DFT results

formula	space group	method	result
CoPt7	I4/mmm	EAM (force field)	cell volume V 232.0 Å³; number of formula units Z 2; volume per atom 14.50 Å³
HgPbSn2S3Se	Pm	PET-OMAD-S (machine-learned potential)	cell volume V 191.5 Å³; number of formula units Z 1
GeSi7C8	P3m1	GFN1-xTB (tight binding)	cell volume V (16 atoms) 182.6 Å³
InV7O18	P1	r²SCAN+U	cell volume V (Z = 1) 529.4 Å³; volume per atom 20.36 Å³
NbSbO5	C2/c	DFT (r2SCAN)	cell volume V 342.4 Å³; number of formula units Z 4
PbTiO3	Amm2	DFT (PBEsol)	cell volume V (Z = 2) 123.6 Å³
TaRu2Ag	Fm-3m	DFT (PBE)	cell volume V 251.3 Å³; number of atoms in the cell 16
TiCuB	Cmcm	DFT (PBEsol)	cell volume V 127.4 Å³; number of formula units Z 4